Within PBEsol, TiMoRu2N2 (space group P4mm) is found to have a volume of the conventional unit cell of 70.38 Å³, a number of atoms in the cell of 6 and a volume per atom of 11.73 Å³. YB (space group P2₁/m, monoclinic) was studied in HSE06, where its unit-cell volume (Z = 2) equals 73.55 Å³.